Calculated properties

[r2SCAN+D3(BJ)] Mo1 Pd1 V2 (space group P4/nmm), in the unit cell of V₂MoAu: N(E) within ~0.2 eV of E_F = 0.723 states/eV per atom
[DFT (r2SCAN)] Al1 Ni2 V1 (space group P4/mmm), (110) slab, slab thickness = 9.3 Å (remark: doubtful: the cells may be in different spin or electronic states, so their differences needn't come from the stated change): N(E) within ~0.2 eV of E_F = 0.799 states/eV per atom
[hybrid DFT (HSE06)] TiNi3SiGe (space group P-6m2): N(E) within ~0.2 eV of E_F = 0.377 states/eV per atom
[r2SCAN+D3(BJ)+SOC] C1 Hf1 N2 V2 (space group I4mm): N(E) within ~0.2 eV of E_F = 0.525 states/eV per atom
[DFT (PBEsol)] rock-salt TaC (space group Fm-3m), -2.4% biaxial strain in the (111) plane: N(E) within ~0.2 eV of E_F = 0.295 states/eV per atom, average Fermi velocity = 9.901 10⁵ m/s, E_strain = 27.35 meV per atom, mean in-plane stress (negative in compression) = -17.21 GPa
[hybrid DFT (HSE06)] Ga6 Pd1 Y1 (space group P4/mmm) (remark: doubtful): N(E) within ~0.2 eV of E_F = 0.244 states/eV per atom
[DFT (r2SCAN)] Be2 P3 Pb2 Sb1 (space group C2), in the unit cell of Be₂Sn₂P₃Sb: N(E) within ~0.2 eV of E_F = 0.051 states/eV per atom
[AM05+SOC] Ta (space group Im-3m): N(E) within ~0.2 eV of E_F = 1.364 states/eV per atom, average Fermi velocity = 5.911 10⁵ m/s
[WC] Ir1 Ni1 Si4 (space group R3̄m), +0.8% uniaxial strain parallel to [0001]: N(E) within ~0.2 eV of E_F = 0.218 states/eV per atom
[MS2] Au1 Ca1 O2 (space group Cmmm): N(E) within ~0.2 eV of E_F = 0.050 states/eV per atom
[DFT (r2SCAN)] Cr1 Hf4 (space group I4/m): N(E) within ~0.2 eV of E_F = 1.150 states/eV per atom, polycrystalline shear modulus in the Voigt-Reuss-Hill approximation = 32.60 GPa, Hill-averaged Young's modulus = 89.05 GPa, single-crystal elastic constant C11 = 141.5 GPa, single-crystal elastic constant C12 = 100.9 GPa, single-crystal elastic constant C13 = 73.84 GPa
[MS1] TaNbW2 (space group Fm-3m): N(E) within ~0.2 eV of E_F = 0.677 states/eV per atom, average Fermi velocity = 7.254 10⁵ m/s